Compound  Symmetry  Functional  Logarithmic volume derivative of the magnetic moment  Modulus of hydrostatic compression [GPa]
Ti2MoGa3  #65  r2SCAN meta-GGA  3.86  145
TiMnPtGa  F-43m  r2SCAN meta-GGA  0.89  151
Ag6Cu6Sb4SeS12  I-43m  r2SCAN meta-GGA  0.28  59.2
VCrRuGa  #216  r2SCAN meta-GGA  1.59  187
ScCrCo2Sb2  Pmn21  r2SCAN meta-GGA  2.21  96.3
Ti3CoPd2  P4/mmm  r2SCAN meta-GGA  1.95  152
rhombohedral Gd2Fe17  #166  r2SCAN meta-GGA  0.42  138
La2Co3RuGe4  P-4m2  r2SCAN meta-GGA  2.13  111
Cr4Mn5  #139  r2SCAN meta-GGA  0.79  86.8
Ti2CuIn  #139  r2SCAN meta-GGA  1.44  117
VFeGa  #107  r2SCAN meta-GGA  3.28  127
ScV2B6  #191  r2SCAN meta-GGA  6.66  211
VCr2Ge  #40  r2SCAN meta-GGA  7.11  115
SrMnAl3  Pm-3m  r2SCAN meta-GGA  2.64  54.4
RhPd4  #166  r2SCAN meta-GGA  2.03  188
Sr6In5  Immm  r2SCAN meta-GGA  3.00  24.9
Sc6NiTe2  #189  r2SCAN meta-GGA  0.38  77.2
Co3Rh4O12  #204  r2SCAN+U  0.56  237
infinite-layer SrCuO2  #123  r2SCAN meta-GGA  0.20  119
ScTi2Zn9  #166  r2SCAN meta-GGA  0.58  107
CuRhVS4  #74  r2SCAN meta-GGA  1.12  110
SrPd4F12  Im-3  r2SCAN meta-GGA  -0.35  36.9
Ca8Fe3N8  #12  r2SCAN meta-GGA  0.24  81.7
LaMn4Si2  #65  r2SCAN meta-GGA  0.68  81.6